Calculated properties

Formula; Space group; Functional; Result
CaZr2Zn3; P4/mmm; r²SCAN; "Zr–Zn nearest-neighbor distance 2.83 angstrom; Ca–Zn nearest-neighbor distance 3.15 angstrom"
Zr6SiBi2; P-62m; r²SCAN; "Zr–Si nearest-neighbor distance 2.69 angstrom; Zr–Bi nearest-neighbor distance 2.99 angstrom"
Rb2PbNpS4; P2/m; r2SCAN+rVV10; "Np–S nearest-neighbor distance 2.67 angstrom; Pb–S nearest-neighbor distance 2.95 angstrom; Rb–S nearest-neighbor distance 3.23 angstrom"
SnBi3; Pmm2; r2SCAN+rVV10; "Sn–Bi nearest-neighbor distance 3.03 angstrom; NN Bi–Bi separation 3.04 angstrom"